Calculated properties

Ca2CoRu3Ge4 (space group P-4m2) by r²SCAN+DMFT at 600 K with a fixed double counting -> relative DMFT spectral weight of the magnetic ions at the poorer gap edge (taken as 0 for no gap or a gap set by a wide band) 0.00 %
Pt2AgAu (space group P2/m), -1% biaxial strain in the (001) plane by DFT-HSE06 -> lowest ω_opt(Γ) (< 0 if imaginary) 60.97 cm-1
CsBaIr4As4 (space group P4/mmm) by DFT-r2SCAN -> E_f -0.6 eV/atom
Ca2SnSe3 (space group P-3m1) by r²SCAN+rVV10 -> energy above hull (E_hull) 48 meV/atom, cohesive energy of the solid 4.34 eV/atom, volumetric mass density 4.56 g/cm^3, formation energy per atom including spin-orbit coupling -1.663 eV/atom
ZnGeN2 (space group I-42d), (110) face, d_slab = 9.6 Å by SOGGA -> surface ionization potential (IP) 5.7 eV
Sr2GeTe2S2 (space group P21/m) by r²SCAN+SOC (remark: The undoped crystal's own electrons and holes change the coefficient by 10 μV/K or more up to 10¹⁸ per cm³ at 600 K and up to 10¹⁹ at 900 K, and the second set's often at heavier doping and lower temperature too. Those values hang on the gap, and on giving electrons and holes the same relaxation time. r2SCAN usually makes a gap too narrow. HSE06 gives these bands a gap of 0.99 eV) -> intrinsic carrier density at room temperature 7.7e+13 per cm³, intrinsic carrier density at 600 K 8.7e+16 per cm³, intrinsic carrier density at 900 K 1.3e+18 per cm³
CdZn3Se4 (space group P-43m), Cd vacancy by r²SCAN with HSE06 band edges (remark: further charges may be stable) -> E(2+/0) - E_VBM 0.28 eV, E_CBM - E(2+/0) 1.82 eV, E(-/2-) - E_VBM 1.01 eV, E_CBM - E(-/2-) 1.08 eV
V6O11F (space group Pm) by r²SCAN+U -> E_f -2.5 eV/atom
Cr2Ge2STe3 (space group R3m) by SevenNet-0 (machine-learned potential) (remark: doubtful: it relaxed to a cell whose proportions differ from the given one's by over 8%) -> Hill shear modulus 20.24 GPa, Hill-averaged Young's modulus 54.83 GPa, elastic stiffness c11 86.82 GPa, elastic stiffness c12 41.16 GPa, elastic stiffness c13 55.57 GPa, elastic stiffness c33 90.57 GPa
TaV5W4 (space group P4/mmm) by DFT-r2SCAN -> 5d-projected electron count per Ta site in the occupied bands 4.1, mean energy of the filled tantalum 5d states measured from the Fermi level -1.86 eV, 3d-projected electron count per V site in the occupied bands 3.9, mean energy of the filled vanadium 3d states measured from the Fermi level -1.54 eV, 5d-projected electron count per W site in the occupied bands 5.1, mean energy of the filled tungsten 5d states measured from the Fermi level -2.18 eV
RuIrTe4 (space group P2/m) by DFT-r2SCAN -> avg. Im ε_inter for λ from 800 to 2500 nm 6.3
MoAlB MAB phase (space group Cmcm), electrons as charge carriers by HSE06+SOC -> 300 K Seebeck coefficient when doped to 1e+18 carriers per cubic centimeter -11 μV/K, 300 K Seebeck coefficient when doped to 1e+19 carriers per cubic centimeter -11 μV/K, 300 K Seebeck coefficient when doped to 1e+20 carriers per cubic centimeter -11 μV/K, 300 K Seebeck coefficient when doped to 1e+21 carriers per cubic centimeter -5 μV/K
Co2P2O7 (space group C2/c) by r²SCAN+U -> Néel transition temperature 9.6 K, magnetic transition temperature from mean-field theory (MFT) 19 K, paramagnetic Curie temperature θp -3.4 K
CaAu2Ge2 (space group I4/mmm), at the lattice parameters of CaPd2Ge2 by DFT-PBEsol -> ρph(300 K) in the ab plane 19.76 μΩ cm, phonon contribution to the c-axis resistivity at room temperature 10.76 μΩ cm, λ 0.448, electron mean free path (EMFP) at room temperature 9.488 nm
La2BiCuS5 (space group Pnma) by DFT-r2SCAN -> Bi-site Vzz 2.16 ×10²¹ V/m², EFG asymmetry (Bi) 0.96, magnitude of CQ(Bi) 22.0 MHz, highest pure quadrupole resonance frequency of bismuth 3.38 MHz, Cu-site Vzz 2.31 ×10²¹ V/m², EFG asymmetry (Cu) 0.84
Ag2CuRhCl6 (space group P1) by DFT-HSE06 -> calculated direct band gap 2.45 eV, calculated Eg^SOC 2.21 eV
Ca4ScTe5 (space group I4/mmm) by r²SCAN+rVV10 -> atomic volume 30 Å³ per atom
Mn2Ge3O8 (space group C2/m) by Boltzmann equation in r²SCAN+U (remark: without scattering by spins) -> κ_lat anisotropy ratio (max/min) at room temperature from BTE calculations using r2SCAN with a Hubbard U correction 1.63, lattice thermal conductivity along the least conductive direction at room temperature (BTE, r2SCAN+U) 8.41 W m⁻¹ K⁻¹, r2SCAN+U direction-averaged lattice thermal conductivity κL at room temperature 10.98 W m⁻¹ K⁻¹
Nb5GaAs2 (space group I4/mcm) by DFT-r2SCAN -> magnitude of CQ(As) 79.5 MHz, highest pure quadrupole resonance frequency of arsenic 41.0 MHz
Y2Pt2Sn (space group Immm) by DFT-HSE06 -> lowest ω_opt(Γ) (< 0 if imaginary) 73.57 cm-1
Mg5Pd (space group Pmma) by DFT-r2SCAN -> product of resistivity and electron mean free path along the least favourable axis 14.4 ×10⁻¹⁶ Ω m²
Sr2UNpS6 (space group P21/c) by r²SCAN+rVV10 -> electron m* at 12° relative to the a–b plane normal 2.3 m₀, effective electron mass at 12° to the a direction 2.7 m₀, electron effective mass me* along the b direction 2.8 m₀
GaVO4 (space group C2/m), fluorine atom occupying an oxygen lattice site (F(O)), lattice site 4i, frac. coords [0.37, 0, 0.3] by r²SCAN with HSE06 band edges (remark: further charges may be stable) -> emission linewidth at room temperature for hole capture by the 0 charge state 0.62 eV
MnNiPdS6 (space group P312) by r²SCAN+rVV10 (remark: not the ground state) -> lowest ω_opt(Γ) (< 0 if imaginary) 128.5 cm-1
LaYSc4 (space group Cmcm) by DFT-r2SCAN -> La-site Vzz 16.8 ×10²¹ V/m², magnitude of CQ(La) 83.7 MHz, highest pure quadrupole resonance frequency of lanthanum 17.9 MHz, Y-site Vzz 9.06 ×10²¹ V/m², EFG asymmetry (Y) 0.07
HgIn (01-12) on Y2O3 (110) by r²SCAN+rVV10 -> shortest interatomic distance across the interface 2.21 angstrom, potential step due to the interface dipole 1.93 eV
Mg0.489Zn0.511Te (space group F-43m), random alloy by DFT-HSE06 -> calculated band gap 2.7 eV
MgPdTe (space group Pnma) by DFT-r2SCAN -> Mg-site Vzz -1.80 ×10²¹ V/m², EFG asymmetry (Mg) 0.48, magnitude of CQ(Mg) 8.65 MHz, highest pure quadrupole resonance frequency of magnesium 2.49 MHz, Pd-site Vzz -3.97 ×10²¹ V/m², EFG asymmetry (Pd) 0.63
TlScSe2 (space group R-3m), holes by r²SCAN+SOC (remark: The undoped crystal's own electrons and holes change the coefficient by 10 μV/K or more up to 10¹⁸ per cm³ at 900 K, and the second set's often at heavier doping and lower temperature too. Those values hang on the gap, and on giving electrons and holes the same relaxation time. r2SCAN usually makes a gap too narrow. HSE06 gives these bands a gap of 0.88 eV) -> 600 K Seebeck coefficient when doped to 1e+18 carriers per cubic centimeter 430 μV/K, 600 K Seebeck coefficient when doped to 1e+19 carriers per cubic centimeter 240 μV/K, 600 K Seebeck coefficient when doped to 1e+20 carriers per cubic centimeter 87 μV/K
Ca2ScBiO6 (space group R-3) by DFT-PBEsol -> Hill shear modulus 67.58 GPa, Hill-averaged Young's modulus 171.8 GPa, elastic stiffness c11 254.3 GPa, elastic stiffness c12 110.3 GPa, elastic stiffness c13 76.74 GPa
InTe5 (space group Cm), (001) face, Te termination above In, Te and Te by r²SCAN+rVV10 -> WF 5.5 eV
RhPt2Zn (space group Cmmm), -4.5% biaxial strain in the (001) plane, other dimensions held by HSEsol -> lowest ω_opt(Γ) (< 0 if imaginary) 85.72 cm-1